ZrMoSi [Pnma] was studied in r2SCAN meta-GGA, where its C44 equals 126 GPa, its C55 equals 107 GPa and its C66 equals 139 GPa.

LiMn2SbO6 [R3] was studied in r2SCAN+U, where its saturation magnetization equals 0.86 T.

Within PET-OMat-S (machine-learned potential), the Cd_Ga defect in Ca2AuGa [Fm-3m] (1 in 8) is found to have a substitutional energy of 0.03 eV.

Within r2SCAN meta-GGA, a Na/InGaP2(110) Schottky junction is found to have an areal energy density of the interface of -0.539 J/m^2.

A neutral Ru vacancy in Ti5Ru2C3 [R-3m] (40-atom cell, from the pure elements) was studied in DFT (PBEsol), where its energy of formation equals 1.86 eV.

Ag6SiO4(SeO4) [I4_1/amd] was studied in r2SCAN meta-GGA, where its Im ε_inter at ħω = 3 eV equals 2.0 and its Im ε_inter at ħω = 5 eV equals 2.7.

Nd3NiTe [P2_1/m] was studied in r2SCAN meta-GGA, where its mass per unit volume equals 7.15 g/cm^3, its formation energy with respect to competing phases equals 31 meV per atom and its density of states at the Fermi level equals 0.94 per eV per atom.

Within r2SCAN with HSE06 band edges, the V_Sn defect in SrCaSn [Pnma] (in the growth that favours it most) (remark: further charges may be stable) is found to have an E_form at the VBM (q = +3) of 0.35 eV, an E_form at the VBM (q = +2) of 0.01 eV and an E_form at the VBM (q = +1) of 0.40 eV.

Within r2SCAN+rVV10, the Y2Ge2O7(100) [P4_32_12]/RbLuSe2(0001) [R-3m] interface is found to have a shortest interatomic distance across the interface of 2.72 Å.

Within r2SCAN meta-GGA, Cl_i at the Ge/Si(110) heterointerface (1.59×10¹⁴ per cm²) (remark: another sort of site lies lower) is found to have an energy of an interstitial in bulk Si relative to the main interface site of 0.12 eV, an energy with respect to the main interfacial site when replacing Ge in the first atomic layer of germanium of -0.09 eV, a ΔE (substituting for Ge in Ge atomic layer 2, relative to the main interface site) of -0.04 eV, an energy change on moving from the main interface site to an interstitial site in the interface of 0.00 eV, an E(Ge site, interior of Ge) − E(main interface site) of -0.14 eV and an energy of an interstitial in bulk Ge relative to the main interface site of 0.00 eV.

Within r2SCAN meta-GGA, GdYRu2Si4 [Pm] is found to have a ρ × λ (worst axis) of 30.7 ×10⁻¹⁶ Ω m² and a degree of spin polarization of the current of 3 %.

Within MACE-MPA-0 (machine-learned potential), a (10-11)-oriented Ta5Nb2Co6 surface [R-3m] (12.6 Å film) is found to have a surface formation energy of 2.67 J/m^2.

ordered NiSeBr0.5Cl0.5 [Pmm2] was studied in r2SCAN+rVV10 (remark: has imaginary modes; without LO-TO splitting), where its highest-frequency Γ mode without LO–TO splitting equals 326 cm⁻¹.

Within r2SCAN meta-GGA, ordered Sr0.5Ca0.5Si [Amm2] is found to have a cell volume per atom of 25.8 Å^3/atom.

Mg3RhAl3Ge2 [P-62m] was studied in r2SCAN meta-GGA, where its calculated electronic band gap equals 0.00 eV.

La2CuZnAs2O2 [P-4m2] (at 600 K) was studied in r2SCAN meta-GGA (remark: metallic, and in good metals electrons carry most of the heat; the lattice part leaves out scattering by electrons, so may be too high), where its lattice component of thermal conductivity (κl) equals 2.3 W/m·K, its monoisotopic lattice thermal conductivity equals 2.4 W/m·K, its lattice contribution to the thermal conductivity with 100 nm grains equals 1.9 W/m·K, its lattice thermal diffusivity αL equals 1.1 mm²/s, its isochoric heat capacity Cv equals 2.17 MJ/(m³ K) and its anharmonic linewidth/frequency (heat-capacity-weighted, %) equals 6.3.

Within r2SCAN with HSE06 band edges, Cl on O's site in ScTaO4 [Pnc2] (site 4c at 0.19 0.21 0.29) (remark: further charges may be stable) is found to have an E(+/0) - E_VBM of 4.60 eV and a donor ionization energy (+/0) of 0.64 eV.

Within r2SCAN meta-GGA, the Mössbauer hyperfine parameters of 121Sb in NiSbAs [Pmn2_1] is found to have a Sb isomer shift relative to InSb of -0.94 mm/s, an eQV_zz(Sb) of -3.53 mm/s, an antimony electric field gradient (Vzz) of 8.06 ×10²¹ V/m² and an asymmetry parameter of the electric field gradient at Sb of 0.65.

Ag2MgInSe4 [I-4] was studied in r2SCAN+rVV10, where its calculated electronic band gap equals 0.00 eV.

a ScNi2/AlGaSb2(110) Schottky junction was studied in r2SCAN meta-GGA, where its areal energy density of the interface equals 0.30 J/m^2.

Within the study of doping limits (r2SCAN, against HSE06's band edges), Na2ZnSiO4 (sodium zinc orthosilicate) [Pc] is found to have an n-type doping limit below the conduction band minimum of 0.50 eV and a p-type doping limit above the VBM of 1.29 eV.

Within MS-B86bl, the Ga_Au defect in Ba3Au2In7 [R-3m] (16.7% Ga) is found to have a DOS near EF (about ±0.4 eV) of 0.450 states/eV per atom.

Within r2SCAN+SOC, AgCuHgSiSe4 [I-4] (remark: The undoped crystal's own electrons and holes change the coefficient by 10 μV/K or more up to 10¹⁸ per cm³ at 300 K, up to 10¹⁹ at 600 K and up to 10²⁰ at 900 K, and the second set's often at heavier doping and lower temperature too. Those values, of which some even have their sign reversed, hang on the gap, and on giving electrons and holes the same relaxation time. r2SCAN usually makes a gap too narrow. HSE06 gives these bands a gap of 0.80 eV) is found to have an intrinsic a-axis thermopower at 300 K of -209 μV/K, an intrinsic a-axis thermopower at 600 K of -114 μV/K, an intrinsic a-axis thermopower at 900 K of -112 μV/K, an intrinsic c-axis thermopower at 300 K of -193 μV/K, an intrinsic c-axis thermopower at 600 K of -99 μV/K and an intrinsic c-axis thermopower at 900 K of -71 μV/K.

Within HISS, a (100)-oriented PtPdZn4 surface [C2/m] (12.2 Å film) (remark: doubtful: it includes the strain energy of another functional's geometry) is found to have a surface formation energy of 0.98 J/m^2.

The V_Zr defect in orthorhombic calcium zirconate [Pnma] (in the growth that favours it most) was studied in r2SCAN with HSE06 band edges, where its E_form at the VBM (q = -3) equals 12.16 eV and its E_form at the VBM (q = -4) equals 13.96 eV.

AgRh2F12 [P-1] was studied in r2SCAN+rVV10, where its bulk-to-shear modulus ratio equals 2.24, its longitudinal acoustic velocity equals 2.90 km/s, its transverse sound velocity equals 1.53 km/s, its vm equals 1.72 km/s, its θ_Debye equals 217 K and its minimum phonon thermal conductivity equals 0.60 W/m·K.

Within r2SCAN meta-GGA, Na2Zn(OH)4 (sodium tetrahydroxozincate) [P2_1/c] is found to have an electron m* (∥ b) of 0.44 m_0, a conduction-band effective mass 15° off the bc-plane normal of 0.46 m_0 and an electron effective mass along a direction 15° from [001] of 0.47 m_0.

Within r2SCAN meta-GGA, MnFe2Ir [P4/mmm] is found to have a net magnetic moment μ of 0.46 μ_B/atom.

Within r2SCAN meta-GGA, IrAuZn [P4/nmm] is found to have a DOS(EF) of 0.61 per eV per atom.

Within r2SCAN+rVV10, the Ta(110) [Im-3m]/V3Sb(110) [Pm-3n] interface, coincidence cell 2 is found to have a work of separation of 4.89 J/m^2, a shortest interatomic distance across the interface of 2.33 Å and a contact potential difference Φ(Ta) − Φ(V3Sb) of 1.20 eV.

the BaAgP(10-10) [P6_3/mmc]/GeS(100) [Pnma] interface was studied in r2SCAN+rVV10, where its work of separation equals 0.516 J/m^2, its shortest interatomic distance across the interface equals 2.67 Å and its interface dipole (ID) equals -0.307 eV.

K3AuO2 [P4_2/mnm] was studied in r2SCAN shifted to the HSE06 gap, where its lowest photon energy with direct absorption coefficient α_dir ≥ 1 μm⁻¹ equals 3.65 eV, its calculated optical absorption onset relative to Eg equals 0.09 eV, its lowest photon energy with direct absorption coefficient α_dir ≥ 10 μm⁻¹ equals 3.82 eV, its coefficient of direct absorption for 589 nm light equals 0.00 per μm and its photovoltaic efficiency limit of a 0.5 μm film from direct optical transitions equals 0.7 %.